Calculated properties

GeSi5C6 [P3m1] by DFT-r2SCAN → minimum optical phonon frequency ω_min at the Γ point (imaginary modes negative) 124.7 cm-1, mean κ_lat (T = 300 K) 217.0 W/(m·K), phonon thermal conductivity κ_ph in the plane normal to c at 300 K 271.4 W/(m·K), directionally averaged lattice thermal conductivity at 300 K without isotope scattering 273.8 W/(m·K)
CsNaO4Os [I-4, no. 82], -1.5% equibiaxial strain in (100), other strain components zero by DFT-r2SCAN → minimum optical phonon frequency ω_min at the Γ point (imaginary modes negative) 73.64 cm-1, mean clamped-ion dielectric constant 2.499, long-wavelength refractive index n_∞ averaged over polarisation directions 1.581
Br2Cl4CsMnRb [I-4m2, no. 119] by PET-OMat-S (machine-learned potential) → minimum optical phonon frequency ω_min at the Γ point (imaginary modes negative) 29.73 cm-1
B20 GeRu [P213, no. 198], uniaxial [001] strain of -3% by PET-OMat-S (machine-learned potential) → minimum optical phonon frequency ω_min at the Γ point (imaginary modes negative) 97.83 cm-1